Within r2SCAN+D3(BJ), TiPt2Se4Te2 (Cm, #8) is found to have a cell volume V of 417.4 Å³ and a number of formula units Z of 2.
Within r2SCAN meta-GGA, AgCaF5 (P-1, #2) is found to have a cell volume of 204.1 Å³ and a number of atoms in the cell of 14.
Co4NiSi10 (R-3m) was studied in DFT (PBE), where its unit-cell volume (hexagonal axes, 45 atoms) equals 579.8 Å³.
Within DFT (PBEsol), Mo3N2 (R-3m, #166) is found to have a unit cell volume (hexagonal axes) of 165.2 Å³, a number of formula units Z of 3 and a volume per atom of 11.01 Å³.
Ti2CrRh (Fm-3m, #225) was studied in r2SCAN meta-GGA, where its cell volume V (Z = 4) equals 230.4 Å³.
Ag16Ga7Al8SbS32 (I-4, #82) was studied in r2SCANh, where its conventional cell volume (128 atoms) equals 2775 Å³.
CsTaNbTe4 (Pmm2, #25) was studied in vdW-DF3-opt2, where its unit cell volume equals 231.3 Å³, its number of formula units Z equals 1 and its volume per atom equals 33.04 Å³.
AgCu2PS4 (I-42m) was studied in WC, where its unit cell volume (16 atoms) equals 291.9 Å³.
Within r2SCAN meta-GGA, Ba2Cu2ThSe5 (C2/m, #12) is found to have a unit cell volume of 537.4 Å³ and a number of formula units Z of 2.
Within r2SCAN meta-GGA, Tl6WO12 (R-3, #148) is found to have a conventional cell volume (hexagonal axes) of 776.9 Å³ and a number of formula units Z of 3.
Within r2SCAN meta-GGA, Mg3ZnO4 (P-6m2) is found to have a unit-cell volume of 88.34 Å³ and a number of formula units Z of 1.
Within DFT-LDA, WMn (Cmmm, #65) is found to have a volume of the unit cell of 52.48 Å³ and a number of atoms in the cell of 4.
RuFe2AlC (P4/mmm, #123) was studied in DFT (PBEsol), where its cell volume (Z = 1) equals 55.63 Å³ and its volume per atom equals 11.13 Å³.
Within MACE-MPA-0 (machine-learned potential), AgCS3 (R-3c, #167) (remark: doubtful: it relaxed to a cell whose proportions differ from the given one's by over 8%) is found to have a unit cell volume (hexagonal axes) of 580.5 Å³ and a number of atoms in the cell of 30.
Within PET-MAD-S 1.6 (machine-learned potential), AlVO4 (Cmcm) is found to have a volume of the unit cell of 259.0 Å³ and a number of formula units Z of 4.
Within DFT-LDA, Hg3SSeTe (P3m1) is found to have a unit cell volume of 172.8 Å³ and a number of atoms in the cell of 6.
Within rev-vdW-DF2, Bi2Sb2Se3Te3 (Cm, #8) is found to have a unit cell volume of 633.1 Å³ and a number of formula units Z of 2.
Within r2SCAN meta-GGA, HfZrO (Cmmm, #65) is found to have a volume of the conventional unit cell of 188.8 Å³ and a number of atoms in the cell of 12.
Within r2SCAN meta-GGA, Nb5B6 (Cmmm, #65) is found to have a unit cell volume (22 atoms) of 237.7 Å³.
SrAu2ZnSi (I-4m2, #119) was studied in r2SCAN meta-GGA, where its cell volume (10 atoms) equals 208.6 Å³.
Ti8Rh7Al15 (Imm2) was studied in r2SCAN meta-GGA, where its cell volume equals 897.6 Å³ and its number of atoms in the cell equals 60.
Li3Mg8Si4 (Pm-3m, #221) was studied in r2SCAN meta-GGA, where its conventional cell volume (15 atoms) equals 276.0 Å³.
Within DFT (PBE), Ga3SbS4 (I4/mmm, #139) is found to have a conventional cell volume (16 atoms) of 325.1 Å³.
Bi7Ta3O18 (C2/m, #12) was studied in r2SCAN meta-GGA, where its conventional cell volume equals 1634 Å³ and its number of formula units Z equals 4.